| formula | theory | remark | thickness gain [Å] | ΔE per cation vs. crystalline oxide [eV] |
|---|---|---|---|---|
| amorphous SiO2–HfO2 dielectric stack incorporating a layer of Cs–B–O with cation fractions of 75% Cs and 25% B | DFT-r2SCAN | a learned potential made the glass | 3.53 | -1.52 |